Simulation summary

When tetragonal Al$_{2}$OY$_{4}$ (I4/mmm) is calculated with r2SCAN+rVV10, the work of adhesion to Al(111) by r2SCAN+rVV10 is 1.96 J/m², the energy of the interface with Al(111) by r2SCAN+rVV10 is 0.03 J/m² and the wetting ratio with Al(111) by r2SCAN+rVV10 is 0.895.